Formula	Space group	Theory	Remark	Bulk-to-shear modulus ratio	P-wave velocity V_P [km s⁻¹]	Shear wave velocity [km s⁻¹]	Debye sound velocity v_D [km s⁻¹]	Θ_D [K]	Minimal lattice thermal conductivity (k_min) [W/mK]
AlAu₄Cu₂Y	R3̄m	DFT-r2SCAN	metallic, and in good metals electrons carry most of the heat	4.42	3.47	1.45	1.63	188	0.53
Ag₄La₅Sc	P4/mmm	DFT-r2SCAN	metallic, and in good metals electrons carry most of the heat	2.72	3.31	1.64	1.84	180	0.39
Ca₂GaPt	P2₁/m	DFT-r2SCAN	metallic, and in good metals electrons carry most of the heat	2.64	3.61	1.81	2.03	207	0.47
LaMg₆Y	R3̄m	DFT-r2SCAN	metallic, and in good metals electrons carry most of the heat	1.41	5.06	3.05	3.38	342	0.72
Nb2MnRu	P4/mmm	DFT-r2SCAN	metallic, and in good metals electrons carry most of the heat	2.80	6.15	3.03	3.40	411	1.1
SrMg2Al2	I4/mmm	DFT-r2SCAN	metallic, and in good metals electrons carry most of the heat	1.77	5.46	3.10	3.44	347	0.74
Y2Al3Sn4	Cmce	DFT-r2SCAN	metallic, and in good metals electrons carry most of the heat	2.31	4.25	2.23	2.49	259	0.59
GeIn₂Na₂S₆	Cc	r2SCAN+rVV10	-	2.40	3.47	1.79	2.01	205	0.46
Ti2Pd2InAl	P-6m2	DFT-r2SCAN	metallic, and in good metals electrons carry most of the heat	2.94	5.11	2.47	2.78	325	0.87
BCrTa	Pnma	DFT-r2SCAN	metallic, and in good metals electrons carry most of the heat	1.51	6.80	4.03	4.47	592	1.6
BaNb₃S₆	P6₃/mcm	DFT-r2SCAN	metallic, and in good metals electrons carry most of the heat	1.83	5.09	2.87	3.19	331	0.73
MnHf3Se8	R-3m	r2SCAN+rVV10	metallic, and in good metals electrons carry most of the heat	1.96	2.85	1.57	1.75	179	0.39
Fe₁₂P₇Ti₂	P6̄	DFT-r2SCAN	metallic, and in good metals electrons carry most of the heat	1.58	6.97	4.08	4.53	599	1.7
CaPtIn6	P4/mmm	DFT-r2SCAN	metallic, and in good metals electrons carry most of the heat	2.75	3.41	1.69	1.89	192	0.44
C₃H₉SBr	P2₁/m	r2SCAN+rVV10	-	2.50	3.24	1.66	1.86	254	0.77
Mg₅Se₄Te	P3m1	r2SCAN+rVV10	-	3.02	4.47	2.14	2.41	238	0.54